DFT results

When a LiO (10$\bar{1}$0)/AlAs (110) stack is calculated with r2SCAN+rVV10, the W$_{sep}$ is 0.199 J m-2, the minimum distance across the interface d$_{min}$ is 2.73 Å and the interfacial dipole is -0.846 eV. We ran r2SCAN+rVV10 on Ag(001) on S-ended Ti2SC(0001) (211 MAX structure) and found that its W$_{sep}$ is 1.66 J m-2, its effective work of adhesion min(W$_{sep}$, 2γ_metal) is 1.66 J m-2, its wetting angle is 73.6 degrees and its equilibrium interface separation d$_{eq}$ is 2.40 Å.